First-principles data

Q: What does r²SCAN+rVV10 give for As14Sb36Se50 glass (remark: a learned potential made the glass)?
A: The electronic contribution to the dielectric constant is 11.1 and the static permittivity εs is 28.3.

Task: estimate the r²SCAN+rVV10 result for Rb2KGdCl6 [Fm-3m].
Answer: calculated bandgap energy 4.63 eV

Task: estimate the r²SCAN+rVV10 shifted to the HSE06 gap result for C12H18Au2CuN6 [P21].
Answer: optical absorption edge at 1 μm⁻¹ (direct transitions only) 3.25 eV, calculated absorption onset relative to the band gap 0.01 eV, optical absorption edge at 10 μm⁻¹ (direct transitions only) 4.60 eV, direct absorption coefficient at 589 nm 0.00 per μm and ideal solar cell efficiency η (thickness L = 0.5 μm, direct absorption) 0.8 %

Task: estimate the hybrid DFT (HSE06) result for PdPt3Te8 [C2/m].
Answer: calculated monolayer energy gap 0.60 eV

Q: What does r²SCAN+rVV10 give for YScTe2 [Imm2]?
A: The calculated bandgap energy is 0.00 eV.

Q: What does hybrid DFT (HSE06) give for N on S's site in Ag2Al2SeS3 [C2] (site 2b at 0 0.72 0.5)?
A: The acceptor level (0/-) above Ev is 0.58 eV and the acceptor level (0/-) below Ec is 2.33 eV.

Q: What does r²SCAN with HSE06 band edges give for a Mg-on-Cu substitution (Mg_{Cu}) in KCuZrS3 [Cmcm] (optimal growth conditions for forming the defect)?
A: The formation energy (EF = Eg/2) is 0.23 eV.

Q: What does a learned potential give for Si0.48Sr0.29Ta0.23OxNy glass (N/(N+O) = 0.32)?
A: The density (d) is 4.606 g/cm³, the number of atoms per unit volume is 68.150 atoms/nm³ and the ⟨CN_cation⟩ is 5.138.

Task: estimate the DFT (r2SCAN) result for Ni2RuRh [I-4m2].
Answer: interband contribution to ε2 at 0.5 eV 120, interband contribution to ε2 at 0.75 eV 90, interband contribution to ε2 at 1 eV 82, interband contribution to ε2 at 1.25 eV 80, interband contribution to ε2 at 1.5 eV 76 and interband contribution to ε2 at 2 eV 41

Task: estimate the r²SCAN+SOC result for LaCuTeS [P21/c] (remark: The undoped crystal's own electrons and holes change the coefficient by 10 μV/K or more up to 10¹⁸ per cm³ at 600 K and up to 10¹⁹ at 900 K, and the second set's often at heavier doping and lower temperature too. Those values hang on the gap, and on giving electrons and holes the same relaxation time. r2SCAN usually makes a gap too narrow. HSE06 gives these bands a gap of 0.87 eV).
Answer: intrinsic thermopower at 300 K -44 μV/K, intrinsic thermopower at 600 K -62 μV/K and intrinsic thermopower at 900 K -50 μV/K

Task: estimate the r²SCAN+U result for MnAlF5 [Cmcm].
Answer: calculated bandgap energy 4.90 eV

Task: estimate the r²SCAN+rVV10 result for Fr2PoCl6 [Fm-3m].
Answer: Vzz at the Fr nucleus 0.00 ×10²¹ V/m², Vzz at the Po nucleus 0.00 ×10²¹ V/m², Vzz at the Cl nucleus 13.9 ×10²¹ V/m², EFG asymmetry parameter η at the Cl site 0.00, abs(CQ) for Cl 27.5 MHz and highest nuclear quadrupole resonance frequency of chlorine 13.8 MHz